Calculated properties

Task: estimate the DFT-r2SCAN result for tetragonal Cu-Ga-Al compound Cu$_{5}$GaAl$_{2}$ (space group #139).
Answer: mean Bader basin volume (Cu) 14.3 Å³, mean Bader basin volume (Ga) 13.5 Å³ and mean Bader basin volume (Al) 7.4 Å³

Task: estimate the r2SCAN+rVV10 result for rhombohedral K$_{3}$Na$_{3}$CaI$_{8}$ (potassium sodium calcium iodide) (space group #166).
Answer: mean Bader basin volume (K) 22.5 Å³, mean Bader basin volume (Na) 10.4 Å³, mean Bader basin volume (Ca) 14.8 Å³ and mean Bader basin volume (I) 57.7 Å³

Task: estimate the r2SCAN+rVV10 result for monoclinic Ba$_{6}$SSe$_{5}$ (space group #12).
Answer: mean Bader basin volume (Ba) 28.4 Å³, mean Bader basin volume (Se) 43.3 Å³ and mean Bader basin volume (S) 39.2 Å³

Task: estimate the r2SCAN+rVV10 result for tetragonal AtCd$_{2}$P (space group #122).
Answer: mean Bader basin volume (Cd) 24.8 Å³, mean Bader basin volume (P) 29.9 Å³ and mean Bader basin volume (At) 50.9 Å³

Task: estimate the DFT-r2SCAN result for tetragonal Nb-Pd compound Nb$_{2}$Pd$_{3}$ (space group #139).
Answer: mean Bader basin volume (Nb) 14.1 Å³ and mean Bader basin volume (Pd) 17.1 Å³

Q: What does r2SCAN+rVV10 give for triclinic C$_{14}$H$_{16}$N$_{2}$O$_{6}$Zn (space group #2)?
A: The mean Bader basin volume (N) is 12.9 Å³, the mean Bader basin volume (H) is 5.4 Å³, the mean Bader basin volume (Zn) is 9.1 Å³, the mean Bader basin volume (C) is 9.3 Å³ and the mean Bader basin volume (O) is 16.5 Å³.

Q: What does r2SCAN+U give for VOF (space group Pnma)?
A: The mean Bader basin volume (V) is 8.1 Å³, the mean Bader basin volume (O) is 10.6 Å³ and the mean Bader basin volume (F) is 11.0 Å³.

Q: What does r2SCAN+rVV10 give for monoclinic La$_{6}$RuIr$_{2}$Br$_{3}$ (lanthanum ruthenium iridium bromide) (space group #12)?
A: The mean Bader basin volume (La) is 24.3 Å³, the mean Bader basin volume (Ru) is 30.6 Å³, the mean Bader basin volume (Ir) is 32.9 Å³ and the mean Bader basin volume (Br) is 35.9 Å³.

Q: What does DFT-r2SCAN give for YTi4N6 (space group Cmcm)?
A: The mean Bader basin volume (Y) is 11.8 Å³, the mean Bader basin volume (Ti) is 7.5 Å³ and the mean Bader basin volume (N) is 12.3 Å³.

Task: estimate the DFT-r2SCAN result for Nb3VSn2C2 (space group P3m1).
Answer: mean Bader basin volume (Nb) 13.8 Å³, mean Bader basin volume (V) 9.9 Å³, mean Bader basin volume (Sn) 24.0 Å³ and mean Bader basin volume (C) 11.6 Å³

Task: estimate the DFT-r2SCAN result for YNi4As (space group Cmmm).
Answer: mean Bader basin volume (Y) 14.2 Å³, mean Bader basin volume (Ni) 12.8 Å³ and mean Bader basin volume (As) 16.8 Å³

Q: What does DFT-r2SCAN give for low carnegieite (AlNaO$_{4}$Si)?
A: The mean Bader basin volume (Na) is 9.0 Å³, the mean Bader basin volume (Al) is 3.5 Å³, the mean Bader basin volume (Si) is 2.7 Å³ and the mean Bader basin volume (O) is 19.0 Å³.

Q: What does r2SCAN+rVV10 give for monoclinic ClPbS (space group #12)?
A: The mean Bader basin volume (Pb) is 24.8 Å³, the mean Bader basin volume (S) is 25.8 Å³ and the mean Bader basin volume (Cl) is 31.0 Å³.

Q: What does r2SCAN+rVV10 give for monoclinic CsKNaI$_{3}$ (cesium potassium sodium iodide) (space group #11)?
A: The mean Bader basin volume (Cs) is 42.2 Å³, the mean Bader basin volume (K) is 23.2 Å³, the mean Bader basin volume (Na) is 10.4 Å³ and the mean Bader basin volume (I) is 60.9 Å³.

Q: What does DFT-r2SCAN give for orthorhombic La-Cu compound La$_{2}$Cu (space group #63)?
A: The mean Bader basin volume (La) is 29.3 Å³ and the mean Bader basin volume (Cu) is 26.8 Å³.

Q: What does DFT-r2SCAN give for rhombohedral CsLi$_{3}$N$_{4}$O$_{12}$ (space group #155)?
A: The mean Bader basin volume (Cs) is 29.6 Å³, the mean Bader basin volume (Li) is 3.5 Å³, the mean Bader basin volume (N) is 5.7 Å³ and the mean Bader basin volume (O) is 15.2 Å³.

Q: What does DFT-r2SCAN give for tetragonal La$_{3}$N$_{5}$P (space group #140)?
A: The mean Bader basin volume (La) is 18.2 Å³, the mean Bader basin volume (P) is 3.6 Å³ and the mean Bader basin volume (N) is 14.4 Å³.

Q: What does r2SCAN+rVV10 give for orthorhombic Sr-Tl-Bi compound Sr$_{3}$TlBi$_{2}$ (space group #71)?
A: The mean Bader basin volume (Sr) is 22.2 Å³, the mean Bader basin volume (Tl) is 39.5 Å³ and the mean Bader basin volume (Bi) is 54.8 Å³.

Q: What does DFT-r2SCAN give for CsZnRhF6 (space group Imma)?
A: The mean Bader basin volume (Cs) is 37.7 Å³, the mean Bader basin volume (Zn) is 8.4 Å³, the mean Bader basin volume (Rh) is 12.1 Å³ and the mean Bader basin volume (F) is 14.0 Å³.

Q: What does DFT-r2SCAN give for monoclinic Cu-Ag-Au-Ga compound Cu$_{2}$AgAu$_{2}$Ga$_{2}$ (space group #12)?
A: The mean Bader basin volume (Cu) is 12.1 Å³, the mean Bader basin volume (Ag) is 16.4 Å³, the mean Bader basin volume (Au) is 19.8 Å³ and the mean Bader basin volume (Ga) is 13.1 Å³.

Q: What does DFT-r2SCAN give for hexagonal Ta-Cr compound TaCr (space group #194)?
A: The mean Bader basin volume (Ta) is 16.7 Å³ and the mean Bader basin volume (Cr) is 13.3 Å³.

Task: estimate the r2SCAN+rVV10 result for orthorhombic Cl$_{6}$NaO$_{2}$Re$_{2}$ (space group #71).
Answer: mean Bader basin volume (Na) 9.6 Å³, mean Bader basin volume (Re) 11.6 Å³, mean Bader basin volume (O) 11.9 Å³ and mean Bader basin volume (Cl) 26.8 Å³

Q: What does DFT-r2SCAN give for monoclinic Sr-Zn-Sn compound Sr$_{2}$ZnSn$_{2}$ (space group #12)?
A: The mean Bader basin volume (Sr) is 21.7 Å³, the mean Bader basin volume (Zn) is 23.0 Å³ and the mean Bader basin volume (Sn) is 41.1 Å³.

Q: What does DFT-r2SCAN give for orthorhombic Ca$_{2}$Cu$_{3}$O$_{5}$ (calcium copper oxide) (space group #65)?
A: The mean Bader basin volume (Ca) is 11.3 Å³, the mean Bader basin volume (Cu) is 11.1 Å³ and the mean Bader basin volume (O) is 12.3 Å³.

Task: estimate the DFT-r2SCAN result for monoclinic Ni-Pd-Cu compound NiPd$_{2}$Cu$_{2}$ (space group #12).
Answer: mean Bader basin volume (Ni) 11.2 Å³, mean Bader basin volume (Pd) 15.3 Å³ and mean Bader basin volume (Cu) 11.2 Å³

Q: What does r2SCAN+rVV10 give for monoclinic RbTlSnSe$_{3}$ (rubidium thallium tin selenide) (space group #12)?
A: The mean Bader basin volume (Rb) is 28.7 Å³, the mean Bader basin volume (Tl) is 35.2 Å³, the mean Bader basin volume (Sn) is 20.9 Å³ and the mean Bader basin volume (Se) is 39.5 Å³.

Q: What does DFT-r2SCAN give for cubic Er$_{3}$InN (erbium indium nitride) (space group #221)?
A: The mean Bader basin volume (Er) is 17.4 Å³, the mean Bader basin volume (In) is 39.1 Å³ and the mean Bader basin volume (N) is 14.4 Å³.

Task: estimate the r2SCAN+rVV10 result for tetragonal Ca$_{4}$ISbTe$_{2}$ (space group #139).
Answer: mean Bader basin volume (Ca) 15.1 Å³, mean Bader basin volume (Sb) 52.7 Å³, mean Bader basin volume (Te) 50.4 Å³ and mean Bader basin volume (I) 46.4 Å³

Task: estimate the r2SCAN+rVV10 result for K2Ti(OH)6 (space group R-3).
Answer: mean Bader basin volume (K) 19.5 Å³, mean Bader basin volume (Ti) 6.9 Å³, mean Bader basin volume (O) 16.9 Å³ and mean Bader basin volume (H) 3.0 Å³

Task: estimate the DFT-r2SCAN result for orthorhombic Ba-Co-Sn compound BaCo$_{2}$Sn$_{8}$ (space group #66).
Answer: mean Bader basin volume (Ba) 28.8 Å³, mean Bader basin volume (Co) 14.4 Å³ and mean Bader basin volume (Sn) 26.8 Å³

Q: What does DFT-r2SCAN give for tetragonal Ni-Pt compound NiPt (space group #139)?
A: The mean Bader basin volume (Ni) is 10.2 Å³ and the mean Bader basin volume (Pt) is 16.0 Å³.

Task: estimate the r2SCAN+rVV10 result for Rb2NaLaBr6 (space group P21/c).
Answer: mean Bader basin volume (Rb) 29.3 Å³, mean Bader basin volume (Na) 9.4 Å³, mean Bader basin volume (La) 21.4 Å³ and mean Bader basin volume (Br) 43.7 Å³